Simulation summary

Br2ORe (C2/m)
functional: optB86b-vdW
unit cell volume (16 atoms): 337.1 Å³
volume per atom: 21.07 Å³